Computed values

crystal & symmetry & method & result \\
\hline
SnCdRhRu & No. 216 & rev-vdW-DF2 & unit cell volume 262.2 Å³; number of atoms in the cell 16; volume per atom 16.39 Å³ \\
HfGe$_{4}$Bi$_{5}$ & No. 29 & r2SCAN+rVV10 & unit-cell volume (80 atoms) 2251 Å³ \\
Pt$_{3}$La$_{3}$Sb$_{4}$ & No. 220 & PET-MAD-S 1.6 (machine-learned potential) & unit-cell volume 1007 Å³; number of atoms in the cell 40 \\
Ba3CeSe7 & Imm2 & r2SCAN+rVV10 & unit cell volume 680.9 Å³; number of atoms in the cell 22 \\